Computed values

Task: estimate the HSE06 result for tetragonal Ba$_2$SnVO$_6$ [#139].
Answer: calculated E$_{gap}$ 2.81 eV

Q: What does r²SCAN give for Mg3Ag2Ga4 [C2/m]?
A: The worst-axis ρ$_{0λ}$ is 22.0 ×10⁻¹⁶ Ω m².

Task: estimate the PET-OMat-S (machine-learned potential) result for tetragonal ordered Mg$_{0.25}$Cd$_{0.5}$Hg$_{0.25}$S [#121].
Answer: lowest zone-centre optic mode frequency (negative when imaginary) 42.89 cm⁻¹

Task: estimate the HSE06 result for Li on La's site in Li5La5Si4N12 [P-4b2] (site 2d at 0 0.5 0.5).
Answer: (+2/+1) defect level above the top of the valence band 0.50 eV, (+2/+1) defect level below the bottom of the conduction band 3.04 eV, (+1/−1) defect level above the top of the valence band 0.72 eV, (+1/−1) defect level below the bottom of the conduction band 2.82 eV, (−1/−2) defect level above the top of the valence band 0.89 eV and (−1/−2) defect level below the bottom of the conduction band 2.65 eV

Q: What does HSE06 give for monoclinic Sr$_3$La$_3$AlGa$_2$Si$_3$ [#5]?
A: The formation enthalpy is -0.59 eV per atom.

Q: What does r2SCAN+U+rVV10 give for monoclinic CdMn$_2$SnCl$_8$ [#10]?
A: The Cd 4d orbital occupancy per atom is 10, the Cd 4d-band center vs. VBM (occupied states) is -8.11 eV, the Mn 3d orbital occupancy per atom is 5.2, the Mn 3d-band center vs. VBM (occupied states) is -3.60 eV, the Sn 5s orbital occupancy per atom is 2.0 and the Sn 5s-band center vs. VBM (occupied states) is -4.56 eV.

Task: estimate the LDA result for monoclinic Al$_4$SnO$_8$ [#12].
Answer: calculated minimum direct band gap 3.505 eV

Task: estimate the r²SCAN result for orthorhombic Sc$_2$Cu$_3$ [#43].
Answer: spectral reflectance R(λ) at 450 nm 41 %, spectral reflectance R(λ) at 550 nm 57 %, spectral reflectance R(λ) at 633 nm 67 % and spectral reflectance R(λ) at 650 nm 68 %

Q: What does r²SCAN give for the (111) cubic MnNi$_7$ surface [#225]?
A: The surface energy is 2.09 J m⁻².

Task: estimate the HSE06 result for tetragonal TbEr(PO$_4$)$_2$ [#119] (remark: 4f levels left out).
Answer: calculated E$_{gap}$ 8.02 eV

Q: What does HSE06 give for CoCu2Al4 [C2/m]?
A: The formation enthalpy is -0.02 eV per atom.

Q: What does r2SCAN+rVV10 give for rhombohedral CdSe (cadmium(II) selenide) [#160] (for T = 300 K)?
A: The κ$_{ph}$ ∥ a is 5.0 W/(m K), the b-axis lattice thermal conductivity is 5.0 W/(m K) and the lattice thermal conductivity along the c axis is 5.5 W/(m K).
Experimentally, CdSe (hexagonal, point group 6mm, P63mc) has a thermal conductivity of 6.2 W/(m K) (single crystal, in the basal plane, 293 K) and a thermal conductivity of 6.9 W/(m K) (single crystal, along c, 293 K).

Q: What does PBEsol give for CoPd4Ni2Cu [P4mm] (+1% biaxial strain in the (001) plane) (remark: doubtful: the k-mesh, or the interpolation on it, may be too coarse)?
A: The total magnetic moment per atom is 0.58 μB/atom.

Q: What does r2SCAN+SOC give for monoclinic Nb$_2$WVC$_4$ [#8]?
A: The V/N is 10.7 Å3/atom.

Q: What does r²SCAN give for BaSn2O3 [Cmcm]?
A: The ε(0) is 13.3.

Q: What does r²SCAN give for rhombohedral Y$_8$Pt$_3$Se$_4$S [#166]?
A: The Y 4d PDOS at E$_F$ (states/eV/Y atom) is 0.96, the Pt 5d PDOS at E$_F$ (states/eV/Pt atom) is 0.14, the Se 4p PDOS at E$_F$ (states/eV/Se atom) is 0.10 and the S 3p PDOS at E$_F$ (states/eV/S atom) is 0.063.

Task: estimate the PBEsol result for the (100) tetragonal SrVCoP$_2$ surface [#119] (7.6 Å thick film).
Answer: N(E) within ~0.2 eV of E$_F$ 0.659 states/eV per atom, spin polarization P close to the Fermi level 30.25 % and maximum spin magnetic moment on a single atom 1.143 μ_B

Q: What does PBEsol give for tetragonal RuPd$_3$Ge$_2$Si$_2$ [#99] (biaxially strained by +1.5% in the (001) plane, cell otherwise fixed)?
A: The total magnetic moment per atom is 0.06 μB/atom.

Task: estimate the r²SCAN result for the (21$\bar{3}$0) Ni2In-type Cu$_2$In surface (outermost layer CuIn, subsurface CuIn).
Answer: work function φ 4.29 eV

Task: estimate the WC result for orthorhombic ScRhPtPd [#47].
Answer: calculated E$_{gap}$ 0.00 eV

Task: estimate the r2SCAN+U result for Th4UO10 [R-3m].
Answer: total magnetic moment per atom 0.13 μB/atom

Q: What does r²SCAN give for Ba2ScRuO6 [Fm-3m]?
A: The total magnetic moment per atom is 0.00 μB/atom.

Task: estimate the r²SCAN result for Ni2IrPd [P4/mmm].
Answer: abs(m$_{spin}$) on Ni (SOC) 0.74 μ_B

Q: What does r2SCAN+rVV10 give for orthorhombic Ga$_4$Te$_3$ [#58]?
A: The C$_{11}$ is 87.5 GPa, the C$_{12}$ is 9.1 GPa, the C$_{13}$ is 15.3 GPa, the C$_{22}$ is 42.4 GPa, the C$_{23}$ is 35.8 GPa and the C$_{33}$ is 84.7 GPa.

Task: estimate the r²SCAN result for monoclinic AgCrHfS$_4$ [#10].
Answer: abs(m$_{spin}$) on Cr (SOC) 2.76 μ_B

Task: estimate the r2SCAN+rVV10 result for TiSb$_2$ (101) (I4/mcm)/BP (110) (F$\bar{4}$3m).
Answer: minimum atom–atom distance between film and substrate 2.39 Å and interface dipole barrier -0.696 eV

Task: estimate the B1WC result for wurtsalt ZnZrN$_2$.
Answer: V/N 12.0 Å3/atom

Q: What does r2SCAN+rVV10 give for monoclinic KSbSeS [#5]?
A: The EFG tensor eigenvalue V$_{zz}$ for Se is 28.5 ×10²¹ V/m², the η$_Q$(Se) is 0.83, the EFG tensor eigenvalue V$_{zz}$ for S is 12.0 ×10²¹ V/m², the η$_Q$(S) is 0.88, the absolute value of the nuclear quadrupole coupling constant of sulfur is 20.2 MHz and the highest nuclear quadrupole resonance frequency of sulfur is 11.3 MHz.

Q: What does r2SCAN+rVV10 with HSE06 band edges give for Se-site Cl in orthorhombic In$_4$Se$_3$ (tetraindium triselenide) [#58] (4g position, fractional coordinates 0.34, 0.42, 0, growth environment where the defect forms most readily)?
A: The formation energy at the VBM for charge state +1 is -0.18 eV, the formation energy at the VBM for charge state 0 is 0.41 eV and the formation energy at the VBM for charge state -1 is 1.73 eV.

Task: estimate the HSE06 result for the XPS S 2p3/2 signal of monoclinic BiSc$_3$S$_6$ [#11].
Answer: BE relative to the VBM 159.82 eV

Q: What does r2SCAN+U shifted to the HSE06 gap give for CoGeTeO6 [P-31c]?
A: The ordinary refractive index at 589 nm is 2.02 and the index of refraction along c at a wavelength of 589 nm is 1.95.

Task: estimate the r2SCAN0 result for half-Heusler HfPtPb.
Answer: calculated E$_{gap}$ 1.79 eV